Simulation summary

Within HSE06, Ag3NpBr8 (R-3m) is found to have a theoretical band gap in one spin channel of 3.39 eV.
MnCmSe3 (Cmcm) was studied in HSE06, where its theoretical band gap in one spin channel equals 1.62 eV.
V4SiTe8 (F-43m) was studied in HSE06, where its theoretical band gap in one spin channel equals 0.57 eV.
Ag6MgF12 (R-3) was studied in HSE06, where its theoretical band gap in one spin channel equals 4.60 eV.
Within HSE06, MnInSn2Se5 (Cmc21) is found to have a theoretical band gap in one spin channel of 1.66 eV.
Within HSE06, Rb2Cr3MoF12 (C2/m) is found to have a theoretical band gap in one spin channel of 4.22 eV.
Within HSE06, CsCr(PO4)2 (P-3) is found to have a theoretical band gap in one spin channel of 3.92 eV.
Within HSE06, AgNi2IrO6 (R3) is found to have a theoretical band gap in one spin channel of 0.72 eV.
Within HSE06, Na4MnCr3Se8 (R-3m) is found to have a theoretical band gap in one spin channel of 2.69 eV.
CuMn4PaS8 (R3m) was studied in HSE06, where its theoretical band gap in one spin channel equals 2.26 eV.
Within HSE06, SrHg4F12 (Im-3) is found to have a theoretical band gap in one spin channel of 3.50 eV.
Within HSE06, CuAl2S4 (P-42m) is found to have a theoretical band gap in one spin channel of 4.00 eV.
Within HSE06, K2SrZn3F12 (R-3m) is found to have a theoretical band gap in one spin channel of 8.08 eV.
K2NiF4-type Sr2CoO4 was studied in HSE06, where its theoretical band gap in one spin channel equals 2.36 eV.
TlNiOs2O8 (P-3) was studied in HSE06, where its theoretical band gap in one spin channel equals 4.03 eV.
Within HSE06, Sr3InTi2O9 (P-3m1) is found to have a theoretical band gap in one spin channel of 4.75 eV.
Within HSE06, Sr3FeSn2O9 (P-3m1) is found to have a theoretical band gap in one spin channel of 3.51 eV.
Within HSE06, K3NaNi2Cl9 (P-3m1) is found to have a theoretical band gap in one spin channel of 3.29 eV.
Cu3MnSe4 (I-42m) was studied in HSE06, where its theoretical band gap in one spin channel equals 3.25 eV.